Computed values

Mn$_2$Ge [P6$_3$/mmc]
functional: MACE-MPA-0 (machine-learned potential)
lowest Γ-point phonon frequency excluding acoustic modes (imaginary reported as negative): -52.05 cm⁻¹

S [Cmme], at 2 GPa
functional: rVV10
lowest Γ-point phonon frequency excluding acoustic modes (imaginary reported as negative): 96.70 cm⁻¹

In3Ga5Se5S3 [P3m1], +1.5% biaxial strain in the (0001) plane, other dimensions held
functional: HSE06+D3(BJ)
lowest Γ-point phonon frequency excluding acoustic modes (imaginary reported as negative): 14.83 cm⁻¹

In$_3$AlNAs$_3$ [Pmm2], P = 2 GPa
functional: DFT-r2SCAN
lowest Γ-point phonon frequency excluding acoustic modes (imaginary reported as negative): 36.92 cm⁻¹

Ti$_3$TaN [Pm-3m]
functional: N12
lowest Γ-point phonon frequency excluding acoustic modes (imaginary reported as negative): 166.6 cm⁻¹

BeZn$_5$SSe$_5$ [Pm], P = 0.5 GPa
functional: DFT-PBEsol
lowest Γ-point phonon frequency excluding acoustic modes (imaginary reported as negative): 48.94 cm⁻¹
average high-frequency dielectric constant: 6.952
mean long-wavelength refractive index: 2.637

PdSnF$_6$ [R-3], (0001) biaxial strain, ε = -0.75%
functional: DFT-PBEsol
lowest Γ-point phonon frequency excluding acoustic modes (imaginary reported as negative): 57.34 cm⁻¹

KScZr$_2$O$_6$ [Imm2]
functional: SevenNet-0 (machine-learned potential)
lowest Γ-point phonon frequency excluding acoustic modes (imaginary reported as negative): -52.37 cm⁻¹

Ca$_2$HfTaN$_4$ [P2/m]
functional: DFT-PBEsol
lowest Γ-point phonon frequency excluding acoustic modes (imaginary reported as negative): 112.0 cm⁻¹
EPC constant λ: 0.486
mean free path of electrons at 300 K: 8.072 nm

In$_3$Al$_2$P$_4$As [Imm2]
functional: PET-OMat-S (machine-learned potential)
lowest Γ-point phonon frequency excluding acoustic modes (imaginary reported as negative): 53.48 cm⁻¹

KLiZnSe2 [I-4m2]
functional: SOGGA
lowest Γ-point phonon frequency excluding acoustic modes (imaginary reported as negative): 80.50 cm⁻¹
average high-frequency dielectric constant: 5.365
mean long-wavelength refractive index: 2.316

Ga4P3As [Pmm2]
functional: DFT-r2SCAN
lowest Γ-point phonon frequency excluding acoustic modes (imaginary reported as negative): 85.07 cm⁻¹
mean phonon thermal conductivity κ$_{ph}$ at a temperature of 300 K: 48.48 W m⁻¹ K⁻¹
Tr(κ$_L$)/3 at 300 K with zero isotopic mass variance: 50.39 W m⁻¹ K⁻¹

Lu$_2$GaAl$_2$N$_5$ [I-4m2]
functional: PET-OMAD-S+D3(BJ) (machine-learned potential)
lowest Γ-point phonon frequency excluding acoustic modes (imaginary reported as negative): 60.85 cm⁻¹

Ti$_3$AlB [Pm-3m]
functional: DFT-r2SCAN
lowest Γ-point phonon frequency excluding acoustic modes (imaginary reported as negative): 208.1 cm⁻¹

HfPd$_2$Ag [P4/mmm]
functional: HISS
lowest Γ-point phonon frequency excluding acoustic modes (imaginary reported as negative): 34.53 cm⁻¹

ScIn$_2$BN$_4$ [C2/m]
functional: PET-OMat-S (machine-learned potential)
lowest Γ-point phonon frequency excluding acoustic modes (imaginary reported as negative): -630.7 cm⁻¹

Mg$_2$CdZnO$_4$ [P3m1]
functional: DFT-r2SCAN
lowest Γ-point phonon frequency excluding acoustic modes (imaginary reported as negative): 55.94 cm⁻¹
mean phonon thermal conductivity κ$_{ph}$ at a temperature of 300 K: 20.67 W m⁻¹ K⁻¹
κ$_{ph}$(300 K) perpendicular to the c axis: 26.96 W m⁻¹ K⁻¹
lattice thermal conductivity parallel to c (300 K): 8.076 W m⁻¹ K⁻¹
Tr(κ$_L$)/3 at 300 K with zero isotopic mass variance: 22.03 W m⁻¹ K⁻¹

PdCuIn2 [Fm-3m]
functional: DFT-HSE06
lowest Γ-point phonon frequency excluding acoustic modes (imaginary reported as negative): 87.35 cm⁻¹

Nb$_{11}$Ni [Immm]
functional: SevenNet-0 (machine-learned potential)
lowest Γ-point phonon frequency excluding acoustic modes (imaginary reported as negative): 69.97 cm⁻¹

YCu [P6$_3$/mmc]
functional: MACE-MPA-0 (machine-learned potential)
lowest Γ-point phonon frequency excluding acoustic modes (imaginary reported as negative): 13.20 cm⁻¹

B4P2AsSb [P3m1]
functional: optPBE-vdW
lowest Γ-point phonon frequency excluding acoustic modes (imaginary reported as negative): 95.69 cm⁻¹

AcScSO6 [P312]
functional: SevenNet-0+D3(BJ) (machine-learned potential)
lowest Γ-point phonon frequency excluding acoustic modes (imaginary reported as negative): -35.14 cm⁻¹

Ag2Au [I4/mmm], +3% biaxial strain in the (001) plane
functional: DFT (LDA)
lowest Γ-point phonon frequency excluding acoustic modes (imaginary reported as negative): 109.0 cm⁻¹

InGa$_4$P$_2$As$_3$ [I-4m2]
functional: MACE-MPA-0 (machine-learned potential)
lowest Γ-point phonon frequency excluding acoustic modes (imaginary reported as negative): 58.77 cm⁻¹